Simulation summary

Crystal  Symmetry  Method  Unit cell volume (60 atoms) [Å³]
erbium orthoborate (ErBO₃)  C2/c  r²SCANh  631.2